crystal, symmetry, system, functional, remark, result
tetragonal AgIn2Ti, No. 123, -, r2SCAN, -, magnetization M 0.00 Bohr magnetons per atom
"rhombohedral SrCN2(01-12)/cubic Ge(110) interface, coincidence cell 2", -, -, r2SCAN+rVV10, -, interfacial work of separation 0.657 J m⁻²; shortest nearest-neighbour distance across the interface 2.03 Å; interface dipole -2.15 eV
tetragonal Au3Ba2GaGe4, No. 115, -, r2SCAN, -, mass density 8.97 g/cc
cubic Fe2RuV, No. 216, -, r2SCAN, -, formation energy per atom -0.14 eV atom⁻¹
trigonal CrMoO6U, No. 163, -, r2SCAN+U, -, VB effective density of states at room temperature 1.8e+20 per cm³; energy separation to the next valence band of the same spin 0.10 eV; energy separation between the spin-up and spin-down valence-band maxima 1.32 eV
Ti3PS3, I4132, -, r2SCAN, -, formation energy per atom -1.50 eV atom⁻¹
trigonal IrMnO6Pd, No. 163, -, HSE06, -, highest Mn on-site moment magnitude within atom-centered spheres 3.92 μB; highest Ir on-site moment magnitude within atom-centered spheres 1.00 μB; highest O on-site moment magnitude within atom-centered spheres 0.17 μB; highest Pd on-site moment magnitude within atom-centered spheres 0.10 μB
hexagonal Al3NiTa2, No. 194, -, WC, -, calculated energy band gap 0.00 eV
rock-salt CrN, No. 225, -, SCAN, -, zone-centre transverse optical phonon frequency 418 cm-1
hexagonal AlC3Hf2Ta2, No. 194, -, BEEF-vdW, -, formation energy per atom -0.79 eV atom⁻¹
cubic CuS2Se2V2, No. 216, -, r2SCAN, -, cell volume per atom 18.3 Å^3/atom
melt-quenched amorphous Ti56Ni32Fe12, -, -, r2SCAN, a learned potential made the glass, "vibrational specific heat (harmonic, T = 500 K) 0.465 J/(g K); vibrational specific heat (harmonic, T = 600 K) 0.468 J/(g K)"
orthorhombic NPSc3, No. 63, -, r2SCAN, -, B_0 123 GPa
orthorhombic F8In2NpSr, No. 47, -, HSE06, -, calculated smallest direct gap 2.03 eV
(110) tetragonal B2Nb3 surface, No. 127, "terminated by half a plane of Nb, with Nb beneath", r2SCAN, -, Δz of surface Nb (positive away from the slab center) -0.10 Å
B20 CoSi, P213, "(210) surface, no spin", r2SCAN, -, surface energy 2.28 J m⁻²
rhombohedral PtSe2, No. 166, -, HSE06 + SOC, -, Seebeck coefficient at zero doping and 300 K with 1/τ(E) ∝ DOS(E) -175 μV K⁻¹; Seebeck coefficient at zero doping and 600 K with 1/τ(E) ∝ DOS(E) 27 μV K⁻¹; Seebeck coefficient at zero doping and 900 K with 1/τ(E) ∝ DOS(E) 53 μV K⁻¹
rhombohedral B2CaO6Sn, No. 148, -, r2SCAN, -, 1D u_rms(Ca) at 298 K 0.080 Å; 1D u_rms(Sn) at 298 K 0.061 Å; 1D u_rms(B) at 298 K 0.071 Å; 1D u_rms(O) at 298 K 0.082 Å
tetragonal GeYZr, No. 129, -, r2SCAN+SOC, -, density of states N(E) averaged over approximately E_F ± 0.2 eV 0.700 states/eV per atom
orthorhombic Cs2RhS4V, No. 70, -, r2SCAN+rVV10, -, calculated smallest direct gap 0.61 eV
(10-10) hexagonal BPt2Sr surface, No. 180, -, r2SCAN, -, surface energy 1.13 J m⁻²
cubic CdCoLa4, No. 216, -, r2SCAN, -, minimum lanthanum–cobalt bond distance d_min 2.86 Å; NN Cd–Cd separation 3.09 Å; minimum lanthanum–cadmium bond distance d_min 3.44 Å
tetragonal CoF4Mg, No. 109, -, r2SCAN+U, -, E_above_hull 2 meV atom⁻¹; mass density 3.91 g/cc
Sr3PbF8, I4/mmm, -, r2SCAN, -, E_above_hull 0.0 meV atom⁻¹; energy of cohesion 5.09 eV atom⁻¹; mass density 5.23 g/cc; energy of formation including the spin-orbit interaction -3.789 eV atom⁻¹